First-principles data

Calculations on a Bi_Se center in Cd4Se3S [Pmn2_1, No. 31] with the study of a defect (r²SCAN+rVV10, along one configuration coordinate) yield a defect emission linewidth (FWHM) at T = 300 K of 0.30 eV and a Huang-Rhys factor of the defect of 19.0.
Calculations on a Cs_Mg center in HgMgTe2 [R3m, No. 160] with the study of a defect (r²SCAN+rVV10, along one configuration coordinate) yield a defect emission linewidth (FWHM) at T = 300 K of 0.31 eV and a Huang-Rhys factor of the defect of 16.8.
Calculations on a Sb_Ge center in Ge4Se9 [Pca2_1, No. 29] with the study of a defect (r²SCAN+rVV10, along one configuration coordinate) yield a defect emission linewidth (FWHM) at T = 300 K of 0.40 eV and a Huang-Rhys factor of the defect of 28.7.
Calculations on Si on S's site in AgGaTeS [Cc] with the study of a defect (r²SCAN+rVV10, along one configuration coordinate) yield a defect emission linewidth (FWHM) at T = 300 K of 0.20 eV and a Huang-Rhys factor of the defect of 6.8.